| compound | space group | method | result |
|---|---|---|---|
| monoclinic RbFeSe2 | C2/c, No. 15 | SevenNet-0 (machine-learned potential) | conventional cell volume (Z = 4) 490.5 Å³ |
| Mn2S3 | R-3 | DFT (r2SCAN) | unit cell volume (hexagonal axes) 552.6 Å³; number of formula units Z 6; volume per atom 18.42 Å³ |
| hexagonal Zr2VRe3 | P6_3/mmc, No. 194 | DFT (r2SCAN) | cell volume V (12 atoms) 205.6 Å³; volume per atom 17.13 Å³ |
| calcite-type MnCO3 | - | r2SCANh | volume of the unit cell (hexagonal axes, Z = 6) 305.7 Å³; volume per atom 10.19 Å³ |
| cubic PuMg2 | Fd-3m, No. 227 | hybrid DFT (HSE06) | volume of the unit cell 628.4 Å³; number of formula units Z 8 |
| Nb7RhGa24 | P4/mmm | DFT (r2SCAN) | cell volume (32 atoms) 499.2 Å³; volume per atom 15.60 Å³ |
| RbBr2F | P4/mmm | DFT (r2SCAN) | cell volume V 119.3 Å³; number of formula units Z 1 |
| triclinic Be2Zn3CdSe3STe2 | P1, No. 1 | r2SCAN+SOC | unit cell volume (12 atoms) 274.9 Å³; volume per atom 22.91 Å³ |
| orthorhombic YSnGe | Cmcm, No. 63 | DFT-PBE | unit cell volume (Z = 4) 286.8 Å³ |
| chalcopyrite BeSiAs2 | - | DFT (r2SCAN) | cell volume V (16 atoms) 302.9 Å³; volume per atom 18.93 Å³ |
| trigonal SnSi5C6 | P3m1, No. 156 | MACE-MPA-0 (machine-learned potential) | unit cell volume (Z = 1) 137.3 Å³; volume per atom 11.44 Å³ |
| Al3GaS6 | R3 | MACE-MPA-0+D3(BJ) (machine-learned potential) | cell volume V (hexagonal axes) 520.0 Å³; number of formula units Z 3 |